Computed values

ZnBe4S5 (zinc beryllium sulfide) [P21] was studied in r²SCAN, averaged at 300 K, over all directions, where its mean hole mass equals 1.04 mₑ.